First-principles data

a test of r2SCAN+U's magnetic order (no splitting calculated) gives Li10Ni7Co3O20 (C2/m) (remark: not an altermagnet) a HSE06-calculated average altermagnetic (AM) splitting of opposite-spin bands of 0.000 eV.
HSE06 gives Ti2GeTc3O12 (I41md) a HSE06-calculated average altermagnetic (AM) splitting of opposite-spin bands of 0.142 eV.
a test of r2SCAN+U's magnetic order (no splitting calculated) gives orthorhombic NiCoFeO2(BO3) (No. 55) a HSE06-calculated average altermagnetic (AM) splitting of opposite-spin bands of 0.000 eV.
HSE06 predicts that Fe2V2O7 (Fdd2) has a HSE06-calculated average altermagnetic (AM) splitting of opposite-spin bands of 0.083 eV.